Simulation summary

orthorhombic Ga₂Al₄Sb₃As₃ in Pmm2, #25 / PBEsol / frequency of the lowest Γ-point optical mode (negative values denote imaginary frequencies): 43.94 cm^-1
(0 1 0) orthorhombic HfRhAl surface in Pnma, #62, 8.5 Å film / vdW-DF3-opt1 (remark: doubtful: it includes the strain energy of another functional's geometry) / E_surf: 2.1 J m⁻²
cubic rubidium hexaiodotellurate in Fm3̄m, #225 / r2SCAN+D3 / ΔHf: -0.9 eV/atom
ZnSbP in I212121 / r²SCAN / ΔHf: -0.1 eV/atom